Simulation summary

MgNb$_{3}$O$_{8}$ [Cm] / DFT (r2SCAN) / bulk modulus 143 GPa